Calculated properties

Calculations on LaPtZnAl2 (space group P4/nmm, #129) with r2SCAN yield an electrons per atom (filled shells, Zn 3d) of 9.9, a band centre from the Fermi level (filled shells, Zn 3d) of -7.36 eV, an electrons per atom (filled shells, Al 3p) of 2.4 and a band centre from the Fermi level (filled shells, Al 3p) of -2.80 eV.